Al2Cu3Zn in P4/mmm by DFT-PBEsol -> cell volume 76.51 Å³, number of formula units Z 1, volume per atom 12.75 Å³
MoN4Si2 in R3m by DFT (r2SCAN) -> conventional cell volume (hexagonal axes, 21 atoms) 222.0 Å³
N2NaTa in R-3m by DFT (r2SCAN) -> unit cell volume (hexagonal axes, Z = 3) 142.7 Å³
FNSi in P3m1 by r2SCAN+rVV10 -> conventional cell volume 33.78 Å³, number of atoms in the cell 3, volume per atom 11.26 Å³
Al5Ga in Cmmm by DFT (r2SCAN) -> unit cell volume (12 atoms) 192.5 Å³, volume per atom 16.04 Å³
C2N2Nb3Ru in P3m1 by MACE-MPA-0 (machine-learned potential) -> unit cell volume 88.46 Å³, number of atoms in the cell 8, volume per atom 11.06 Å³
Cl6Li2Pd in C2 by r2SCAN+rVV10 -> volume of the conventional unit cell (18 atoms) 379.4 Å³, volume per atom 21.08 Å³
Pd2RuSc3 in P4/mmm by DFT-PBEsol -> unit-cell volume 101.3 Å³, number of atoms in the cell 6
CY2 in P-3m1 by DFT-PBEsol -> volume of the unit cell (3 atoms) 67.38 Å³
RhSi2Tc in P21 by DFT-PBE -> volume of the unit cell (Z = 2) 108.3 Å³, volume per atom 13.54 Å³
CoMnSb in R-3m by DFT (r2SCAN) -> conventional cell volume (hexagonal axes) 301.5 Å³, number of atoms in the cell 18
BHfRh3 in Pm-3m by AM05 -> volume of the conventional unit cell (Z = 1) 67.34 Å³
HNa2O4P in P21 by DFT (r2SCAN) -> unit cell volume (Z = 2) 178.6 Å³
AlTaO4 in Cmmm by DFT (LDA) -> cell volume 121.3 Å³, number of formula units Z 2, volume per atom 10.11 Å³
HfTiAs in I4/mmm by DFT (r2SCAN) -> volume of the conventional unit cell (Z = 4) 206.9 Å³, volume per atom 17.24 Å³
C2SiZr in Pmc21 by PET-MAD-S 1.6 (machine-learned potential) -> unit-cell volume 104.4 Å³, number of atoms in the cell 8
C3Cr2N6 in R-3c by DFT (r2SCAN) -> unit cell volume (hexagonal axes) 731.3 Å³, number of formula units Z 6
RhCuAl2 in P4/mmm by SevenNet-0 (machine-learned potential) (remark: doubtful: it relaxed to a cell whose proportions differ from the given one's by over 8%) -> conventional cell volume (4 atoms) 53.84 Å³
Bi2Mg7 in P-31m by DFT-PBEsol -> cell volume 218.8 Å³, number of formula units Z 1
NbCoRu in P63/mmc by DFT (r2SCAN) -> volume of the conventional unit cell 82.02 Å³, number of formula units Z 2, volume per atom 13.67 Å³
Cd3Zr2 in P4/nmm by r2SCAN+SOC -> cell volume V (Z = 2) 214.2 Å³
kesterite-type Cu2GeTe4Zn by HSE06+D3 -> unit cell volume 417.1 Å³, number of formula units Z 2
CrCuO5V in C2/c by r2SCAN+U -> volume of the unit cell (Z = 4) 365.8 Å³
GdPd3Te4 in Pm-3n by DFT (r2SCAN) -> unit cell volume 421.3 Å³, number of atoms in the cell 16
Br5CLa3 in C2/c by r2SCAN+rVV10 -> unit cell volume (72 atoms) 2154 Å³, volume per atom 29.92 Å³
AgAlI4 in I-42m by HSE06+D3 -> unit cell volume (Z = 2) 439.7 Å³, volume per atom 36.64 Å³
rock salt ClNa in Fm-3m by DFT-PBEsol -> volume of the conventional unit cell (Z = 4) 175.2 Å³
BaBi2O6 in P-31m by hybrid DFT (HSE06) -> unit-cell volume 155.9 Å³, number of atoms in the cell 9
CdCl2OPb in P21/c by DFT (r2SCAN) -> cell volume V 459.0 Å³, number of formula units Z 4
F5FrKMn in Pmmm by hybrid DFT (HSE06) -> unit cell volume 163.9 Å³, number of formula units Z 1
MgTe6Zn5 in P3m1 by PET-OMat-S (machine-learned potential) -> unit-cell volume 364.5 Å³, number of formula units Z 1, volume per atom 30.37 Å³
OP2Zr2 in C2/m by hybrid DFT (HSE06) -> conventional cell volume 374.5 Å³, number of formula units Z 4